Tl2Ba3Fe3O12 in P1 by r2SCAN+U -> total magnetic moment per formula unit 0.00 μB
Rb4LaCe3S8 in R-3m by r2SCAN+rVV10 -> net moment 3.00 μB/formula unit
MgCdZn2O4 in I-42m by r2SCAN+rVV10 -> total magnetic moment per formula unit 0.00 μB
AgTiIO6 in P312 by r2SCAN+rVV10 -> net moment per formula unit 0.00 μB
Ti4Ir2Co in R-3m by PBEsol -> total magnetic moment per formula unit 0.40 μB
AgNbS2 in R3m by r2SCAN -> total spin moment 0.00 μB/formula unit
Rb4Au5 in R-3m by PBEsol -> magnetic moment per formula unit 0.00 μB
Ca2CuF8 in C2/m by HSE06 (remark: other calculations of this phase find no net moment) -> total spin moment per formula unit 1.00 μB
ZnScAlO4 in R3m by r2SCAN -> total spin moment 0.00 μB/formula unit
Ru2GaP in P21 by r2SCAN+rVV10 -> net magnetisation 0.00 μB per formula unit
MnCoGe in P63/mmc by HSE06 -> magnetic moment 4.68 μB/formula unit
defect chalcopyrite ZnGa2Se4 by r2SCAN+rVV10 -> net moment per formula unit 0.00 μB